First-principles data

Sc$_4$BiSb$_3$ (#139) by r2SCAN+rVV10 => bare Drude plasma energy 2.63 eV, position of the lowest plasmon resonance 15.58 eV, solar absorptance of an opaque sample 55 %, visible light transmittance of a 10 nm film 28 %, width of the hyperbolic frequency range 0.00 eV, average interband contribution to Im(ε) in the 800–2500 nm range 12